Calculated properties

formula  space group  system  method  remark  result
orthorhombic NbSe5  Cmcm, No. 63  (010) slab, terminated by 2 Se, with Se beneath  r2SCAN+rVV10  -  specific surface energy 0.15 J m-2
fluorite-type CaF2  -  migration of the O interstitial, q = 0  r²SCAN  this method missed its lab check  3D migration barrier 0.35 eV
hexagonal YAlCO  P63mc, No. 186  -  PBEsol, with the gap widened to HSE06's  -  optical dielectric constant ε∞ with the gap opened to match HSE06 6.7; static dielectric constant with the band gap corrected to the HSE06 value 18.6
trigonal In3Sb2  P-3m1, No. 164  -  SOGGA11  -  formation energy -0.02 eV atom⁻¹
orthorhombic Ba2TaN3  Cmce, No. 64  -  r2SCAN shifted to the HSE06 gap  -  long-wavelength refractive index 2.37; electronic part of the relative permittivity (εel) 5.61; optical constant n at 589 nm 2.51; birefringence in the long-wavelength limit 0.093; Δn(589 nm) 0.104; Abbe number Vd 11
orthorhombic InAl4P2As3  Imm2, No. 44  -  SCAN  -  average volume per atom 22.7 Å^3/atom
α-V2O5  Pmmn  at 600 K  r2SCAN+rVV10  -  median group speed of heat-carrying modes in the direction of poorest heat conduction 2.1 km s⁻¹; κ-weighted median phonon lifetime for transport along the least conductive direction 1.0 ps
monoclinic PdPt8Cu2  C2/m, No. 12  -  r²SCAN  -  worst-axis ρ0λ 13.2 ×10⁻¹⁶ Ω m²
trigonal K2Sn2Ge2O7  P-3m1, No. 164  -  r²SCAN  -  hole effective mass mh* in the (001) plane 2.7 m_e; hole mass parallel to the c-axis 1.1 m_e
monoclinic Sn4C5  C2/m, No. 12  -  PBEsol  -  C-site bond distance averaged over the first neighbor shell 2.321 Å
johachidolite CaAlB3O7  -  -  r²SCAN  -  mean vibrational wavenumber of the Ca sublattice 177 cm^-1; mean vibrational wavenumber of the Al sublattice 429 cm^-1; mean vibrational wavenumber of the B sublattice 853 cm^-1; mean vibrational wavenumber of the O sublattice 584 cm^-1
Ho3Pt4  R-3  -  r²SCAN  -  formation energy -1.37 eV atom⁻¹
rhombohedral RbInO2  R-3m, No. 166  -  PBEsol+D3  -  average volume per atom 15.2 Å^3/atom
orthorhombic Ca2NiRhGa  Imm2, No. 44  -  r²SCAN  -  shear modulus G 32.9 GPa; E 85.8 GPa; Poisson ratio 0.30; mass density 5.25 g cm⁻³; B 71.4 GPa; universal anisotropy 0.37
cubic Ti2Rh  Fd-3m, No. 227  -  PBEsol  -  lowest optical phonon frequency at Γ (imaginary shown as negative) -142.1 cm^-1
tetragonal MnRuAl2  P4/mmm, No. 123  -  r²SCAN  -  maximum sphere-projected spin moment 3.42 μ_B
trigonal NaHgRhF6  P-31c, No. 163  -  HSE06  -  calculated E_gap 3.35 eV
ScRhTe  F-43m  electrons  r2SCAN + SOC  The undoped crystal's own electrons and holes change the coefficient by 10 μV/K or more up to 10¹⁹ per cm³ at 900 K, and the second set's often at heavier doping and lower temperature too. Those values hang on the gap, and on giving electrons and holes the same relaxation time. r2SCAN usually makes a gap too narrow. HSE06 gives these bands a gap of 0.91 eV  maximum power factor divided by relaxation time at 300 K 25 ×10¹⁰ W/(m K² s); maximum power factor divided by relaxation time at 600 K 63 ×10¹⁰ W/(m K² s); maximum power factor divided by relaxation time at 900 K 98 ×10¹⁰ W/(m K² s)
tetragonal K2NaNiF6  I4/mmm, No. 139  (110) slab, terminated by half a layer of K, with F beneath, from the bulk band edges  HSE06  -  surface ionisation energy 6.59 eV
(La0.75Bi0.25)2Sn2O7  Fd-3m, No. 227  random alloy  r²SCAN  -  formation energy -2.52 eV atom⁻¹
orthorhombic La2YAuTe5  Cmc21, No. 36  -  r2SCAN+rVV10  -  energy offset between the first and second valence bands 0.49 eV
monoclinic Ca3Ni2As4  C2/m, No. 12  -  r²SCAN  -  lightness (L*) 72; CIELAB red-green coordinate a* 1; CIELAB b* (+ yellow, − blue) 3; colour coordinate C* (CIELAB) 3
cubic BaF2(110)/orthorhombic PtO2(110) interface, lattice match 3  -  -  r2SCAN+rVV10 with HSE06 band edges  -  valence-band edge of BaF2 above that of PtO2 -2.63 eV; conduction-band edge of BaF2 above that of PtO2 4.09 eV
monoclinic HfSnPt2Se8  P2/m, No. 10  uniaxial ε_[100] = +2.4%, ε⊥ = 0  r2SCAN+D3(BJ)  -  calculated minimum direct band gap 0.935 eV
CuAlGe2N4  Pc  -  r²SCAN  -  mass density 5.54 g cm⁻³; energy relative to competing phases 61 meV atom⁻¹; cohesive energy of the solid 4.74 eV atom⁻¹
MnVSe4  C2/m  -  r2SCAN+rVV10  -  electric field gradient Vzz at Mn 1.61 ×10²¹ V/m²; ηQ(Mn) 0.30; Mn quadrupolar coupling constant CQ (absolute value) 12.9 MHz; Mn NQR frequency ν_NQR (highest line) 3.80 MHz; electric field gradient Vzz at V 3.78 ×10²¹ V/m²; ηQ(V) 0.41
Zr2IrZn  P21/m  partner: Ru(0001), face: (0 1 0)  r²SCAN  -  r2SCAN work of adhesion to Ru(0001) 3.86 J m-2
Sc4NiPd3  P4/mmm  -  r²SCAN  -  elastic constant C11 171 GPa; elastic constant C12 90.7 GPa; elastic constant C13 96.3 GPa; elastic constant C33 171 GPa; elastic constant C44 44.8 GPa; elastic constant C66 45.2 GPa
orthorhombic AlAsO4  Cmmm, No. 65  -  diffusion Monte Carlo on cohesion (with LDA's fixed nodes)  -  DMC cohesive energy 5.16 eV atom⁻¹
orthorhombic SrAg  Cmcm, No. 63  -  r²SCAN  -  elastic constant C11 42.3 GPa; elastic constant C12 20.2 GPa; elastic constant C13 24.9 GPa; elastic constant C22 44.5 GPa; elastic constant C23 23.4 GPa; elastic constant C33 50.3 GPa
ZrGeMoO6  P42nm  -  r2SCAN+U  -  Zr 4d orbital occupancy per atom 1.7; VBM-referenced center of mass of the occupied Zr 4d partial DOS -4.51 eV; Ge 4s orbital occupancy per atom 0.6; VBM-referenced center of mass of the occupied Ge 4s partial DOS -8.68 eV; Ge 4p orbital occupancy per atom 0.9; VBM-referenced center of mass of the occupied Ge 4p partial DOS -5.90 eV
tetragonal Y5Ga  P4/mmm, No. 123  -  SevenNet-0 (machine-learned potential)  -  bulk modulus B 44 GPa